When Mn3Pd5 (Cmmm) is calculated with DFT-r2SCAN, the square root of the per-axis mean-square displacement (MSD) of Mn at 0 K is 0.044 Å and the square root of the per-axis mean-square displacement (MSD) of Pd at 0 K is 0.036 Å.
When KLiHg2Br6 (R-3, no. 148) is calculated with r2SCAN+rVV10, the potassium electric field gradient (V_zz) is 0.15 ×10²¹ V/m², the potassium electric field gradient (EFG) asymmetry parameter is 0.00, the K quadrupolar coupling magnitude is 0.218 MHz, the highest zero-field quadrupole resonance frequency of the K nuclei is 0.109 MHz, the lithium electric field gradient (V_zz) is 0.007 ×10²¹ V/m² and the lithium electric field gradient (EFG) asymmetry parameter is 0.00.
When Pd2AgGa6 (C2/m, no. 12) is calculated with DFT-r2SCAN, the unscreened free-carrier plasma energy ħω_p is 5.83 eV, the lowest of the three principal unscreened plasma energies is 5.61 eV, the ħω of the lowest plasmon is 13.49 eV, the −Re(ε)/Im(ε) at a wavelength of 633 nm is 0.09, the fraction of incident sunlight absorbed by an opaque specimen is 34 % and the T_vis of a 10 nm film is 14 %.
We ran r2SCAN+U+rVV10 on CoF2·2H2O (P-1, no. 2) and found that its number of 2p electrons per fluorine atom in filled states is 5.7 and its fluorine 2p band centre (filled states only, valence band top at zero) is -3.82 eV.